Computed values

Calculations on tetragonal PtBaH₄ (I4/mcm) with r2SCAN+rVV10 yield a cell volume V of 333.6 Å³ and a number of formula units Z of 4.
Calculations on orthorhombic InScTe₃ (Cmc2₁) with r2SCAN+rVV10 yield a unit cell volume (Z = 4) of 660.2 Å³.